CoCuPt4Ru2 (P4/mmm)
functional: DFT (PBEsol)
polycrystalline longitudinal elastic wave velocity vl: 5.042 km/s
S-wave velocity of the polycrystalline material: 2.656 km/s
Debye temperature from elastic constants: 369.4 K